| crystal | space group | case | method | result |
|---|---|---|---|---|
| tetragonal Cd₅OTe₄ | I-4m2 | - | DFT (r2SCAN) | lowest optical phonon frequency at Γ (imaginary shown as negative) 23.42 cm⁻¹ |
| tetragonal AgBGeO₄ | I-4 | - | DFT (PBEsol) | lowest optical phonon frequency at Γ (imaginary shown as negative) 93.20 cm⁻¹; mean electronic dielectric constant ε_∞ 3.869; average κ_L at 300 K 4.109 W m-1 K-1; κ_L,c(300 K) 3.803 W m-1 K-1; mean phonon thermal conductivity κ_ph at 300 K, excluding phonon-isotope scattering 4.137 W m-1 K-1; directionally averaged long-wavelength refractive index 1.967 |
| tetragonal TiPtNi₂ | P4/mmm | - | hybrid DFT (HSE06) | lowest optical phonon frequency at Γ (imaginary shown as negative) 139.5 cm⁻¹ |
| hexagonal MgGeS₂ | P6₃mc | - | r²SCAN+rVV10 | lowest optical phonon frequency at Γ (imaginary shown as negative) 25.55 cm⁻¹ |
| triclinic LiGe₂H₃O₅ | P1 | - | DFT (PBEsol) | lowest optical phonon frequency at Γ (imaginary shown as negative) 54.59 cm⁻¹; mean electronic dielectric constant ε_∞ 3.039; directionally averaged long-wavelength refractive index 1.743 |
| orthorhombic RbSr₂TaO₅ | Immm | - | DFT (r2SCAN) | lowest optical phonon frequency at Γ (imaginary shown as negative) 77.12 cm⁻¹; average κ_L at 300 K 4.414 W m-1 K-1; mean phonon thermal conductivity κ_ph at 300 K, excluding phonon-isotope scattering 4.427 W m-1 K-1 |
| cubic NiSn | P2₁3 | - | DFT (PBEsol) | lowest optical phonon frequency at Γ (imaginary shown as negative) 68.60 cm⁻¹ |
| monoclinic ZrTi₂O₆ | Cm | at 7.5 GPa | DFT (PBEsol) | lowest optical phonon frequency at Γ (imaginary shown as negative) 122.8 cm⁻¹; mean electronic dielectric constant ε_∞ 5.958; directionally averaged long-wavelength refractive index 2.441 |
| tetragonal RhZn₂Ga | P4/mmm | - | PET-MAD-S 1.6 (machine-learned potential) | lowest optical phonon frequency at Γ (imaginary shown as negative) 130.4 cm⁻¹ |
| Sn2Ge3SiN8 | R3m | -1.5% uniaxial strain along [0001] | DFT (PBEsol) | lowest optical phonon frequency at Γ (imaginary shown as negative) 115.2 cm⁻¹; average κ_L at 300 K 16.69 W m-1 K-1; κ_L perpendicular to c at 300 K 15.61 W m-1 K-1; κ_L,c(300 K) 18.85 W m-1 K-1; mean phonon thermal conductivity κ_ph at 300 K, excluding phonon-isotope scattering 17.25 W m-1 K-1 |
| Mg4SnTe5 | Immm | - | DFT (r2SCAN) | lowest optical phonon frequency at Γ (imaginary shown as negative) 51.61 cm⁻¹ |
| orthorhombic MoP₂ | Cmc2₁ | -2% biaxial strain in the (100) plane | DFT (PBEsol) | lowest optical phonon frequency at Γ (imaginary shown as negative) 222.9 cm⁻¹ |
| Sb2S2Se | R-3m | - | rev-vdW-DF2 | lowest optical phonon frequency at Γ (imaginary shown as negative) 57.08 cm⁻¹ |
| tetragonal LaNb₂Ru₃ | P4/mmm | +1.6% biaxial strain in the (100) plane | SevenNet-0 (machine-learned potential) | lowest optical phonon frequency at Γ (imaginary shown as negative) 39.79 cm⁻¹ |
| orthorhombic Ta₂WMo₃ | Amm2 | - | PET-MAD-S 1.6 (machine-learned potential) | lowest optical phonon frequency at Γ (imaginary shown as negative) 101.9 cm⁻¹ |
| tetragonal LuCoIn₅ | P4/mmm | - | MACE-MPA-0 (machine-learned potential) | lowest optical phonon frequency at Γ (imaginary shown as negative) 64.73 cm⁻¹ |
| cubic YScPd₂ | Fm-3m | on the lattice of YScCu2 | DFT (PBEsol) | lowest optical phonon frequency at Γ (imaginary shown as negative) 83.18 cm⁻¹; λ 0.445; electronic mean free path ℓ at 300 K 6.680 nm |
| rhombohedral Sc₆TaO₁₂ | R-3 | - | SevenNet-l3i5 (machine-learned potential) | lowest optical phonon frequency at Γ (imaginary shown as negative) 112.2 cm⁻¹ |
| tetragonal CaCu₂InS₄ | I-42m | - | vdW-DF-cx | lowest optical phonon frequency at Γ (imaginary shown as negative) 90.36 cm⁻¹ |
| monoclinic CdN₆ | C2 | +1.2% uniaxial strain along [100] | DFT (r2SCAN) | lowest optical phonon frequency at Γ (imaginary shown as negative) 52.42 cm⁻¹; mean electronic dielectric constant ε_∞ 3.309; directionally averaged long-wavelength refractive index 1.819 |
| CdZn3S4 | Amm2 | - | DFT (r2SCAN) | lowest optical phonon frequency at Γ (imaginary shown as negative) 51.02 cm⁻¹; mean electronic dielectric constant ε_∞ 5.473; directionally averaged long-wavelength refractive index 2.339 |
| trigonal SrLaPd₂P₂ | P-3m1 | - | DFT (r2SCAN) | lowest optical phonon frequency at Γ (imaginary shown as negative) 83.59 cm⁻¹ |
| cubic CaZrPb₂O₆ | F-43m | - | DFT (PBEsol) | lowest optical phonon frequency at Γ (imaginary shown as negative) -220.6 cm⁻¹; mean electronic dielectric constant ε_∞ 5.908; threshold energy for strong absorption (10 per micrometer) 3.477 eV; 589 nm reflectivity 20.28 %; index of refraction at 589 nm 2.639; k (589 nm) 0.000 |
| Ga7AlP8 | R3m | - | DFT (r2SCAN) | lowest optical phonon frequency at Γ (imaginary shown as negative) 42.20 cm⁻¹; average κ_L at 300 K 61.10 W m-1 K-1; κ_L perpendicular to c at 300 K 69.15 W m-1 K-1; κ_L,c(300 K) 45.01 W m-1 K-1; mean phonon thermal conductivity κ_ph at 300 K, excluding phonon-isotope scattering 64.64 W m-1 K-1 |